DFT results

Q: What does a photovoltaic cell's simulation (drift-diffusion from r2SCAN+rVV10 and HSE06, with an input set by hand) give for Si3As4 (P-43m, No. 215) (light: lamp, lifetime: 1, gap: HSE06, bands: semilocal, shift: 0.21) (remark: with an input set by hand)?
A: The cell efficiency under the lamp is 3.7 %, the open-circuit voltage under the lamp is 0.20 V, the short-circuit current per watt under the lamp is 372 mA/W and the fill factor under the lamp is 50 %.